With r²SCAN, we obtain for AsPRh4 in R-3m an optical absorption per unit volume of a small spherical particle in water between 400 and 700 nm of 19 μm²/μm³ and an optical absorption per unit volume of a small spherical particle in water between 700 and 1350 nm of 7.7 μm²/μm³.
Calculations on Mg4Zn in I4/m with r²SCAN yield an optical absorption per unit volume of a small spherical particle in water between 400 and 700 nm of 4.5 μm²/μm³ and an optical absorption per unit volume of a small spherical particle in water between 700 and 1350 nm of 1.1 μm²/μm³.
Calculations on Sc2Cu2Sn in P4/mbm with r²SCAN yield an optical absorption per unit volume of a small spherical particle in water between 400 and 700 nm of 16 μm²/μm³ and an optical absorption per unit volume of a small spherical particle in water between 700 and 1350 nm of 4.6 μm²/μm³.
With r²SCAN, we obtain for Li2Si in R-3m an optical absorption per unit volume of a small spherical particle in water between 400 and 700 nm of 24 μm²/μm³ and an optical absorption per unit volume of a small spherical particle in water between 700 and 1350 nm of 9.2 μm²/μm³.
Calculations on HfSiV in P4/nmm with r²SCAN yield an optical absorption per unit volume of a small spherical particle in water between 400 and 700 nm of 13 μm²/μm³ and an optical absorption per unit volume of a small spherical particle in water between 700 and 1350 nm of 4.4 μm²/μm³.
With r²SCAN, we obtain for Cu6NiRh in P4/mmm an optical absorption per unit volume of a small spherical particle in water between 400 and 700 nm of 17 μm²/μm³ and an optical absorption per unit volume of a small spherical particle in water between 700 and 1350 nm of 4.8 μm²/μm³.
With r2SCAN+rVV10, we obtain for Bi3La4O2Sr2 in I4/mmm an optical absorption per unit volume of a small spherical particle in water between 400 and 700 nm of 9.7 μm²/μm³ and an optical absorption per unit volume of a small spherical particle in water between 700 and 1350 nm of 9.9 μm²/μm³.
With r²SCAN, we obtain for BaIr2Zn2 in I4/mmm an optical absorption per unit volume of a small spherical particle in water between 400 and 700 nm of 12 μm²/μm³ and an optical absorption per unit volume of a small spherical particle in water between 700 and 1350 nm of 2.7 μm²/μm³.
With r²SCAN, we obtain for CaCu6Ga12 in R-3m an optical absorption per unit volume of a small spherical particle in water between 400 and 700 nm of 7.6 μm²/μm³ and an optical absorption per unit volume of a small spherical particle in water between 700 and 1350 nm of 1.9 μm²/μm³.
With r²SCAN, we obtain for Pd2PtSb in F-43m an optical absorption per unit volume of a small spherical particle in water between 400 and 700 nm of 25 μm²/μm³ and an optical absorption per unit volume of a small spherical particle in water between 700 and 1350 nm of 5.4 μm²/μm³.
Calculations on TiIrGa in P-62m with r²SCAN yield an optical absorption per unit volume of a small spherical particle in water between 400 and 700 nm of 9.4 μm²/μm³ and an optical absorption per unit volume of a small spherical particle in water between 700 and 1350 nm of 1.9 μm²/μm³.
Calculations on Al3Au3Ca in P21/m with r²SCAN yield an optical absorption per unit volume of a small spherical particle in water between 400 and 700 nm of 20 μm²/μm³ and an optical absorption per unit volume of a small spherical particle in water between 700 and 1350 nm of 3.8 μm²/μm³.
Calculations on InMg2Pt2 in C2/c with r²SCAN yield an optical absorption per unit volume of a small spherical particle in water between 400 and 700 nm of 18 μm²/μm³ and an optical absorption per unit volume of a small spherical particle in water between 700 and 1350 nm of 6.0 μm²/μm³.
With r²SCAN, we obtain for C3Nb2Ti in C2/m an optical absorption per unit volume of a small spherical particle in water between 400 and 700 nm of 13 μm²/μm³ and an optical absorption per unit volume of a small spherical particle in water between 700 and 1350 nm of 10 μm²/μm³.
With r²SCAN, we obtain for B2Nb2Ru5Sb in P4/mbm an optical absorption per unit volume of a small spherical particle in water between 400 and 700 nm of 7.6 μm²/μm³ and an optical absorption per unit volume of a small spherical particle in water between 700 and 1350 nm of 2.4 μm²/μm³.
With r²SCAN, we obtain for Hf4N4Ta in I4/m an optical absorption per unit volume of a small spherical particle in water between 400 and 700 nm of 17 μm²/μm³ and an optical absorption per unit volume of a small spherical particle in water between 700 and 1350 nm of 3.7 μm²/μm³.
Calculations on B2Ni6Si in Immm with r²SCAN yield an optical absorption per unit volume of a small spherical particle in water between 400 and 700 nm of 20 μm²/μm³ and an optical absorption per unit volume of a small spherical particle in water between 700 and 1350 nm of 5.0 μm²/μm³.
With r²SCAN, we obtain for Rh4PtGa5 in P4/mmm an optical absorption per unit volume of a small spherical particle in water between 400 and 700 nm of 17 μm²/μm³ and an optical absorption per unit volume of a small spherical particle in water between 700 and 1350 nm of 6.3 μm²/μm³.
With r²SCAN, we obtain for Ag2Au2Zn7 in Imm2 an optical absorption per unit volume of a small spherical particle in water between 400 and 700 nm of 12 μm²/μm³ and an optical absorption per unit volume of a small spherical particle in water between 700 and 1350 nm of 3.5 μm²/μm³.
With r²SCAN, we obtain for NbVWRu in F-43m an optical absorption per unit volume of a small spherical particle in water between 400 and 700 nm of 8.8 μm²/μm³ and an optical absorption per unit volume of a small spherical particle in water between 700 and 1350 nm of 2.4 μm²/μm³.
Calculations on CuPtSe3 in C2/m with r²SCAN yield an optical absorption per unit volume of a small spherical particle in water between 400 and 700 nm of 13 μm²/μm³ and an optical absorption per unit volume of a small spherical particle in water between 700 and 1350 nm of 4.7 μm²/μm³.
Calculations on La12Ni6Zn in Im-3 with r²SCAN yield an optical absorption per unit volume of a small spherical particle in water between 400 and 700 nm of 19 μm²/μm³ and an optical absorption per unit volume of a small spherical particle in water between 700 and 1350 nm of 4.3 μm²/μm³.
Calculations on AgCa4Pd in P4/mcc with r²SCAN yield an optical absorption per unit volume of a small spherical particle in water between 400 and 700 nm of 60 μm²/μm³ and an optical absorption per unit volume of a small spherical particle in water between 700 and 1350 nm of 4.6 μm²/μm³.
Calculations on B4Mo3Nb3 in Amm2 with r²SCAN yield an optical absorption per unit volume of a small spherical particle in water between 400 and 700 nm of 10 μm²/μm³ and an optical absorption per unit volume of a small spherical particle in water between 700 and 1350 nm of 4.3 μm²/μm³.
With r²SCAN, we obtain for Ca3Mg2Zn9 in Immm an optical absorption per unit volume of a small spherical particle in water between 400 and 700 nm of 15 μm²/μm³ and an optical absorption per unit volume of a small spherical particle in water between 700 and 1350 nm of 3.5 μm²/μm³.
With r²SCAN, we obtain for Pt5Sn2Y in Immm an optical absorption per unit volume of a small spherical particle in water between 400 and 700 nm of 14 μm²/μm³ and an optical absorption per unit volume of a small spherical particle in water between 700 and 1350 nm of 5.1 μm²/μm³.
Calculations on As3PS4Sc8 in R-3m with r²SCAN yield an optical absorption per unit volume of a small spherical particle in water between 400 and 700 nm of 13 μm²/μm³ and an optical absorption per unit volume of a small spherical particle in water between 700 and 1350 nm of 19 μm²/μm³.
Calculations on AgAu4Ba2In3 in P-4m2 with r²SCAN yield an optical absorption per unit volume of a small spherical particle in water between 400 and 700 nm of 30 μm²/μm³ and an optical absorption per unit volume of a small spherical particle in water between 700 and 1350 nm of 5.0 μm²/μm³.
With r²SCAN, we obtain for InMgZr in Amm2 an optical absorption per unit volume of a small spherical particle in water between 400 and 700 nm of 14 μm²/μm³ and an optical absorption per unit volume of a small spherical particle in water between 700 and 1350 nm of 6.4 μm²/μm³.
Calculations on Ga4Na in I4/mmm with r²SCAN yield an optical absorption per unit volume of a small spherical particle in water between 400 and 700 nm of 9.7 μm²/μm³ and an optical absorption per unit volume of a small spherical particle in water between 700 and 1350 nm of 4.9 μm²/μm³.
Calculations on CaIn4LaY2 in R-3m with r²SCAN yield an optical absorption per unit volume of a small spherical particle in water between 400 and 700 nm of 16 μm²/μm³ and an optical absorption per unit volume of a small spherical particle in water between 700 and 1350 nm of 4.6 μm²/μm³.
With r²SCAN, we obtain for MgZrPtAu in F-43m an optical absorption per unit volume of a small spherical particle in water between 400 and 700 nm of 24 μm²/μm³ and an optical absorption per unit volume of a small spherical particle in water between 700 and 1350 nm of 6.9 μm²/μm³.